According to OFR2, trigonal SrSn2Te3 [P-3m1] has a unit-cell volume of 199.3 Å³ and a number of formula units Z of 1. According to DFT (PBE), In3AlAs4 [R3m] has a unit-cell volume (hexagonal axes) of 672.5 Å³ and a number of formula units Z of 3. According to hybrid DFT (HSE06), trigonal Ba3CaPb2O8 [P-3m1] has a unit-cell volume of 259.4 Å³ and a number of formula units Z of 1. According to SevenNet-l3i5+D3(BJ) (machine-learned potential), Ruddlesden-Popper Ba2ZrO4 [I4/mmm] has a unit-cell volume of 241.0 Å³ and a number of atoms in the cell of 14. At the DFT (PBEsol) level, cubic LaPt4Ag [F-43m] shows a unit-cell volume (24 atoms) of 434.2 Å³. At the r²SCAN+rVV10 level, Cs2KSb [F-43m] shows a unit-cell volume (Z = 4) of 691.2 Å³. At the DFT (r2SCAN) level, cubic V7Ir [Im-3m] shows a unit-cell volume (Z = 2) of 211.4 Å³. At the r²SCAN+rVV10 level, orthorhombic YMoSbO7 [P212121] shows a unit-cell volume of 522.0 Å³ and a number of atoms in the cell of 40. At the DFT (PBE) level, orthorhombic Y7FeGe [Immm] shows a unit-cell volume (36 atoms) of 1009 Å³. At the DFT (PBEsol) level, hexagonal La2LuScO6 [P-6m2] shows a unit-cell volume of 152.8 Å³, a number of atoms in the cell of 10 and a volume per atom of 15.28 Å³. At the DFT (r2SCAN) level, tetragonal Li10Zn4O9 [P42/nmc] shows a unit-cell volume (Z = 2) of 431.9 Å³. At the DFT (r2SCAN) level, tetragonal CoRuGa2 [P4/mmm] shows a unit-cell volume of 50.92 Å³ and a number of atoms in the cell of 4. According to DFT (r2SCAN), rhombohedral B5P2As2Sb [R3m] has a unit-cell volume (hexagonal axes, 30 atoms) of 411.7 Å³. At the DFT (r2SCAN) level, tetragonal BaCaMgAu2 [I-4m2] shows a unit-cell volume of 280.7 Å³ and a number of atoms in the cell of 10. According to DFT (PBEsol), orthorhombic Co2NiSi6 [Cmmm] has a unit-cell volume of 453.3 Å³ and a number of formula units Z of 4. At the DFT (r2SCAN) level, monoclinic Ho6BiSbO6 [Cm] shows a unit-cell volume of 510.4 Å³ and a number of atoms in the cell of 28. At the PET-MAD-S 1.6 (machine-learned potential) level, rhombohedral CSi9 [R3m] shows a unit-cell volume (hexagonal axes, Z = 3) of 543.9 Å³. At the SevenNet-0 (machine-learned potential) level, Sc3FeC4 [Immm] shows a unit-cell volume of 179.5 Å³ and a number of formula units Z of 2. At the PET-OMAD-S (machine-learned potential) level, YSc2InN4 [Cmmm] shows a unit-cell volume (Z = 2) of 197.0 Å³. According to DFT (r2SCAN), tetragonal LaNi2GeAs [P4/nmm] has a unit-cell volume (10 atoms) of 168.9 Å³. According to DFT (r2SCAN), Mn3Ir [Pm-3n] (remark: not the ground state) has a unit-cell volume of 120.5 Å³ and a number of atoms in the cell of 8. At the rev-vdW-DF2 level, rhombohedral GeTiCSn [R3m] shows a unit-cell volume (hexagonal axes) of 230.7 Å³ and a number of formula units Z of 3. According to r²SCAN+rVV10, tetragonal Ni2InSnBi2 [P42/mcm] has a unit-cell volume of 260.6 Å³ and a number of atoms in the cell of 12. According to r²SCAN+rVV10, monoclinic Si4As2O11 [Cm] has a unit-cell volume of 528.7 Å³ and a number of formula units Z of 2. At the r²SCAN+rVV10 level, BaZnBi2 [I4/mmm] shows a unit-cell volume (Z = 4) of 505.4 Å³. At the MACE-MPA-0 (machine-learned potential) level, TaMnFe4 [P-6m2] shows a unit-cell volume (Z = 2) of 150.3 Å³. According to hybrid DFT (HSE06), cubic YN2 [Fm-3m] has a unit-cell volume (12 atoms) of 165.1 Å³. At the SevenNet-l3i5 (machine-learned potential) level, MgCoZn4O6 [P3] shows a unit-cell volume of 148.7 Å³ and a number of atoms in the cell of 12. At the r²SCAN+rVV10 level, tetragonal NiGa2Sb3 [P4/mmm] shows a unit-cell volume of 129.5 Å³ and a number of atoms in the cell of 6. At the MACE-MPA-0 (machine-learned potential) level, cubic LiCoAl2 [Fm-3m] shows a unit-cell volume of 198.8 Å³ and a number of formula units Z of 4. At the PET-OMat-S (machine-learned potential) level, monoclinic LaSeS [Cm] shows a unit-cell volume of 339.3 Å³ and a number of formula units Z of 4. At the DFT (PBEsol) level, Rb2AgCuTe2 [P-6m2] shows a unit-cell volume of 191.3 Å³ and a number of formula units Z of 1.